| compound | space group | theory | remark | result |
|---|---|---|---|---|
| stishovite (SiO2) | P42/mnm | DFT (r2SCAN) | - | conventional cell volume 46.73 Å³; number of atoms in the cell 6 |
| Hg1 Se2 Te1 | C2/m, monoclinic | optB88-vdW | - | conventional cell volume 229.0 Å³; number of atoms in the cell 8; volume per atom 28.62 Å³ |
| F4 Lu1 Rb1 | P2_1/m, monoclinic | DFT (r2SCAN) | - | conventional cell volume 200.8 Å³; number of formula units Z 2 |
| Ba1 H1 O2 Ti1 | P4/mmm, tetragonal | DFT (r2SCAN) | - | conventional cell volume (Z = 1) 64.60 Å³ |
| Mo2Ru3Ni | P3m1 | DFT-LDA | - | conventional cell volume 80.26 Å³; number of formula units Z 1; volume per atom 13.38 Å³ |
| Co3 Ge2 Hf2 Si1 Ti1 | Pm, monoclinic | MACE-MPA-0 (machine-learned potential) | - | conventional cell volume 130.8 Å³; number of formula units Z 1 |
| ordered W0.75Mo0.25S2 | Imm2, orthorhombic | PBE+D3(BJ) | - | conventional cell volume 417.7 Å³; number of atoms in the cell 24 |
| KNaRe2N4 | P-3m1 | DFT (r2SCAN) | - | conventional cell volume 89.76 Å³; number of formula units Z 1 |
| Cu2 La1 Si2 | I4/mmm, tetragonal | PET-OMAD-S (machine-learned potential) | - | conventional cell volume (Z = 2) 165.2 Å³; volume per atom 16.52 Å³ |
| Ag4Cd2Si2SeSTe6 | P1 | DFT (PBEsol) | - | conventional cell volume (16 atoms) 456.5 Å³; volume per atom 28.53 Å³ |
| Mg2TiAl | F222 | DFT (PBEsol) | doubtful: it relaxed to a cell whose proportions differ from the given one's by over 8% | conventional cell volume 294.4 Å³; number of atoms in the cell 16; volume per atom 18.40 Å³ |
| ordered Ba1.5Sr0.5CdS3 | Cm, monoclinic | r2SCAN+D4+SOC | - | conventional cell volume (24 atoms) 663.8 Å³ |